DFT results

Compound & Symmetry & Method & Result \\
\hline
ScHf4In5 & P4/mmm & DFT-r2SCAN & nearest-neighbour Hf–Hf distance 3.11 Å; nearest-neighbour In–In distance 3.11 Å; nearest-neighbour Sc–Sc distance 3.11 Å \\
Fe4RhIr & C2/m & DFT-r2SCAN & nearest-neighbour Fe–Fe distance 2.52 Å; minimum iron–iridium bond distance d_min 2.58 Å; minimum iron–rhodium bond distance d_min 2.58 Å \\
Ce3TiO7 & Cmcm & r²SCAN+U & minimum titanium–oxygen bond distance d_min 2.00 Å; minimum cerium–oxygen bond distance d_min 2.25 Å \\
LaCo2As2 & P4/nmm & DFT-r2SCAN & minimum cobalt–arsenic bond distance d_min 2.35 Å; minimum lanthanum–arsenic bond distance d_min 3.15 Å \\